InGe2As (#25) by r²SCAN+rVV10 → conventional cell volume (12 atoms) 304.2 Å³
RuLi3O4 (#13) by r²SCAN → unit cell volume 141.9 Å³, number of formula units Z 2, volume per atom 8.870 Å³
SrMg2As2O8 (P-3) by GGA-PBEsol → cell volume (13 atoms) 204.2 Å³
D022 GaMn3 by GGA-PBE → volume of the unit cell (8 atoms) 101.1 Å³
Ta2LiNaS6 (#65) by r²SCAN → volume of the conventional unit cell (20 atoms) 406.7 Å³
SrCu3Sn4O12 (Im-3) by r²SCAN → cell volume V 455.6 Å³, number of atoms in the cell 40
ScSb3Se3Te3 (#160) by rev-vdW-DF2 → conventional cell volume (hexagonal axes, 30 atoms) 892.3 Å³
MgNa3SbSe (#129) by r²SCAN+rVV10 → volume of the unit cell 323.4 Å³, number of formula units Z 2